Calculated properties

Task: estimate the r²SCAN+U result for Li$_2$NpSnBr$_8$ (P$\bar{1}$).
Answer: average QTAIM atomic volume of Li 4.0 Å^3, average QTAIM atomic volume of Np 19.7 Å^3, average QTAIM atomic volume of Sn 24.1 Å^3 and average QTAIM atomic volume of Br 42.0 Å^3

Q: What does DFT-r2SCAN give for BaSr$_2$In$_4$ (Immm)?
A: The average QTAIM atomic volume of Ba is 29.8 Å^3, the average QTAIM atomic volume of Sr is 23.7 Å^3 and the average QTAIM atomic volume of In is 41.9 Å^3.

Q: What does DFT-r2SCAN give for Hf$_3$Ti$_2$Rh$_3$ (P6$_3$/mcm)?
A: The average QTAIM atomic volume of Hf is 15.8 Å^3, the average QTAIM atomic volume of Ti is 10.5 Å^3 and the average QTAIM atomic volume of Rh is 23.4 Å^3.

Task: estimate the DFT-r2SCAN result for MgCo$_2$Ge (Fm$\bar{3}$m).
Answer: average QTAIM atomic volume of Mg 4.7 Å^3, average QTAIM atomic volume of Co 14.1 Å^3 and average QTAIM atomic volume of Ge 15.8 Å^3

Task: estimate the r²SCAN+rVV10 result for ulexite (NaCaB$_5$O$_6$(OH)$_6$·5H$_2$O).
Answer: average QTAIM atomic volume of Na 8.2 Å^3, average QTAIM atomic volume of Ca 11.6 Å^3, average QTAIM atomic volume of H 1.8 Å^3, average QTAIM atomic volume of B 1.3 Å^3 and average QTAIM atomic volume of O 16.0 Å^3

Task: estimate the DFT-r2SCAN result for Ca$_3$Rh$_6$As$_5$ (Pmmn).
Answer: average QTAIM atomic volume of Ca 12.9 Å^3, average QTAIM atomic volume of Rh 18.8 Å^3 and average QTAIM atomic volume of As 19.4 Å^3

Task: estimate the DFT-r2SCAN result for LaOsN$_3$ (P2$_1$/c).
Answer: average QTAIM atomic volume of La 19.6 Å^3, average QTAIM atomic volume of Os 16.1 Å^3 and average QTAIM atomic volume of N 16.0 Å^3

Task: estimate the DFT-r2SCAN result for Ta2Zn3Ge (P63/mmc).
Answer: average QTAIM atomic volume of Ta 16.7 Å^3, average QTAIM atomic volume of Zn 12.7 Å^3 and average QTAIM atomic volume of Ge 16.4 Å^3

Task: estimate the DFT-r2SCAN result for NbV$_2$Ga$_2$ (P4/mbm).
Answer: average QTAIM atomic volume of Nb 17.5 Å^3, average QTAIM atomic volume of V 12.0 Å^3 and average QTAIM atomic volume of Ga 16.9 Å^3

Task: estimate the DFT-r2SCAN result for PrNHCl (P63mc).
Answer: average QTAIM atomic volume of Pr 19.6 Å^3, average QTAIM atomic volume of N 18.6 Å^3, average QTAIM atomic volume of H 3.7 Å^3 and average QTAIM atomic volume of Cl 30.4 Å^3

Q: What does r²SCAN+rVV10 give for ordered LaTe$_{0.2}$S$_{0.8}$ (Immm)?
A: The average QTAIM atomic volume of La is 23.1 Å^3, the average QTAIM atomic volume of Te is 38.1 Å^3 and the average QTAIM atomic volume of S is 28.9 Å^3.

Task: estimate the r²SCAN+U result for Fr$_2$PuCl$_6$ (P$\bar{3}$m1).
Answer: average QTAIM atomic volume of Fr 43.2 Å^3, average QTAIM atomic volume of Pu 17.9 Å^3 and average QTAIM atomic volume of Cl 34.0 Å^3